Calculated properties

crystal; space group; theory; result
Ni2AuCd; P4/mmm, #123; DFT (PBEsol); "unit cell volume 55.79 Å³; number of atoms in the cell 4"
AgNbO3 (silver niobate); Pbcm, #57; AM05; "volume of the unit cell 483.2 Å³; number of formula units Z 8"